We ran r²SCAN on GdRu3Si2 (space group P6/mmm) and found that its magnetic moment is 6.0 μB/formula unit.